Mg24Y5 (bcc, I-43m, Z = 2) | measured | unit-cell volume 1400 Å³